DFT results

DFT-r2SCAN gives Al$_6$Cd$_4$O$_{13}$ (R$\bar{3}$) a unit cell volume (hexagonal axes) of 1663 Å³ and a number of atoms in the cell of 138. DFT (LDA) predicts that AlTi$_2$B$_6$ (R$\bar{3}$m) has a unit cell volume (hexagonal axes, 27 atoms) of 220.6 Å³ and a volume per atom of 8.172 Å³. SevenNet-l3i5 (machine-learned potential) gives MnCrSb$_2$ (P$\bar{3}$m1) a unit cell volume of 81.06 Å³ and a number of atoms in the cell of 4. r²SCAN+rVV10 gives CrCsSe (P4/nmm) a unit cell volume of 169.5 Å³ and a number of atoms in the cell of 6. r²SCAN+U+rVV10 predicts that CoCsCl$_3$ (P6$_3$/mmc) has a unit cell volume (Z = 2) of 263.8 Å³. DFT-PBE predicts that PdPtSi$_2$ (Pmc2$_1$) has a unit cell volume (Z = 2) of 121.8 Å³. PBE+U predicts that SnTiBa$_2$O$_6$ (Fm$\bar{3}$m) has a unit cell volume (40 atoms) of 561.3 Å³. DFT (LDA) gives BaPbW2O8 (I-4) a unit cell volume (Z = 2) of 357.8 Å³. r²SCAN+D3(BJ) gives AlIn2B3P3Sb3 (P31m) a unit cell volume (12 atoms) of 247.6 Å³. DFT-PBEsol gives IrTc$_2$TaHf$_2$ (P4/mmm) a unit cell volume of 98.70 Å³ and a number of formula units Z of 1. PW91 predicts that pyrite-type PdSe$_2$ has a unit cell volume (12 atoms) of 249.8 Å³. DFT-r2SCAN predicts that ScTi2Sn (Cmcm) has a unit cell volume of 328.5 Å³ and a number of atoms in the cell of 16.